DFT results

crystal; symmetry; theory; total spin moment [μB/formula unit]
ZnAl4As4Te; I-4, no. 82; DFT-r2SCAN; 0.00